DFT results

- Rb2NaAsCl6 in Fm-3m: HSE06 computed band gap 3.95 eV
- Sr<sub>4</sub>ZnCdBi<sub>4</sub> in Cm, #8: HISS computed band gap 0.62 eV
- lithium niobate-type magnesium titanium trioxide, -1% uniaxial strain parallel to [11-20]: LDA+U computed band gap 3.86 eV; vs measured: unstrained MgTiO3 (R-3): band gap = 3.7 eV (298 K)
- Ga<sub>6</sub>AlN<sub>2</sub>As<sub>5</sub> in Cm, #8: r²SCAN computed band gap 0.45 eV
- AuPbAs in R3m: PBE0 computed band gap 0.86 eV
- BeZnSe<sub>2</sub> in Pmc2<sub>1</sub>, #26: HSE06 computed band gap 3.53 eV
- Na<sub>2</sub>ScNpS<sub>4</sub> in P2/m, #10: HSE06 computed band gap 1.03 eV
- gallium(III) antimonide: HSE06, corrected for spin-orbit coupling computed band gap 0.50 eV; vs measured: band gap = 0.67 eV (direct)
- ordered Sc<sub>0.25</sub>Al<sub>0.75</sub>N in R3m, #160, -2.25% (11-20) biaxial strain, out-of-plane dimension fixed: mBJ computed band gap 4.33 eV
- K<sub>2</sub>UTiS<sub>6</sub> in Cm, #8: r²SCAN computed band gap 0.41 eV
- Na<sub>4</sub>CuO<sub>3</sub> in Cc, #9: HSE06 computed band gap 2.80 eV
- C20H8N2S4 in P21/c, at 1 GPa: DD-RSH-CAM computed band gap 3.46 eV